DFT results

With r2SCAN+rVV10, we obtain for Hg2Ge2As3P [C2] a shear modulus of 32.7 GPa, a Young's modulus of 84.4 GPa, a Poisson ratio of 0.29, a density of 6.86 g/cm³, a hydrostatic bulk modulus of 66.8 GPa and a universal anisotropy index of 0.70.
Calculations on Na10O3Br4 [I4/mmm] with DFT-r2SCAN yield a formation energy of -1.59 eV/atom.
With r2SCAN+U, we obtain for BaMn2Am2O7 [I4/mmm] a states at the Fermi level per eV per atom of its element (Ba 5d) of 0.005, a states at the Fermi level per eV per atom of its element (Mn 3d) of 0.19, a states at the Fermi level per eV per atom of its element (Am 6d) of 0.052, a states at the Fermi level per eV per atom of its element (Am 5f) of 0.86 and a states at the Fermi level per eV per atom of its element (O 2p) of 0.060.
Calculations on lead thiosilicate (Pb2SiS4) [P2_1/m] with DFT-HSE06 yield a lowest optical phonon at the zone centre (negative if imaginary) of -68.35 cm⁻¹.
Calculations on Sc4Sb3S [Cmmm] with DFT-r2SCAN yield a states at Fermi level with spin-orbit coupling of 0.30 per eV per atom.
With DFT-PBEsol, we obtain for Sc8Ru2ZnCd [I4/mmm] (cell parameters taken from Sc8Ru2ZnCu) a mean distance to the nearest neighbour of 2.816 Å and a mean distance from the Cd site to its 8 nearest neighbours of 2.917 Å.
Calculations on the junction between InAs0.3125P0.6875 and indium phosphide, (001) orientation, at the in-plane lattice constant of In0.5625Ga0.4375As with HSE06 + spin-orbit coupling yield an electron barrier from the first layer into the second of 0.147 eV, a hole barrier from the first layer into the second of 0.201 eV, a calculated first layer's gap of 1.02 eV and a calculated second layer's gap of 1.37 eV.
With DFT-r2SCAN, we obtain for CuZrSnS4 [Imma] a colour CIELAB (L*) of 62, a colour CIELAB (a*) of 1, a colour CIELAB (b*) of 0.00 and a colour CIELAB (C*) of 1.